First-principles data

We ran PET-MAD-S 1.6 (machine-learned potential) on N5 Sc3 Y2 (space group Immm) and found that its volume of the conventional unit cell is 254.6 Å³, its number of atoms in the cell is 20 and its volume per atom is 12.73 Å³. We ran r²SCAN on Ba5AgGa2 (space group I4/mcm) and found that its volume of the conventional unit cell (32 atoms) is 1309 Å³. When Ba1 Cl6 Te1 (space group R-3) is calculated with r2SCAN+rVV10, the volume of the conventional unit cell (hexagonal axes, Z = 3) is 731.8 Å³. When SrGe2O5 (space group P-1) is calculated with r²SCAN, the volume of the conventional unit cell (Z = 2) is 191.5 Å³ and the volume per atom is 11.97 Å³. When Nb9FeRu2 (space group C2/m) is calculated with r²SCAN, the volume of the conventional unit cell is 395.2 Å³ and the number of atoms in the cell is 24. We ran HSE06 on cubic perovskite strontium metasilicate and found that its volume of the conventional unit cell (5 atoms) is 48.60 Å³. When Al9 Cu4 Rh2 (space group P-3m1) is calculated with SevenNet-0 (machine-learned potential), the volume of the conventional unit cell is 227.5 Å³ and the number of atoms in the cell is 15. We ran PBE on Ga1 Ni1 Pd2 (space group Pmm2) and found that its volume of the conventional unit cell is 56.40 Å³ and its number of atoms in the cell is 4.